Calculations on orthorhombic Mn3Co in Pmmm, #47 with MEAM (force field) yield a unit cell volume of 47.73 Å³ and a number of formula units Z of 1. With r²SCAN, we obtain for monoclinic RbKMoO4 in C2/m, #12 a cell volume of 535.9 Å³ and a number of formula units Z of 4.